DFT results

A Cr-on-Ti substitution in Sr₂Ti₃O₈ (C2/m) (site 4h at 0 0.27 0.5) was studied in r²SCAN with HSE06 band edges, where its free-to-bound emission linewidth at 300 K (hole capture in charge state -1) equals 0.68 eV.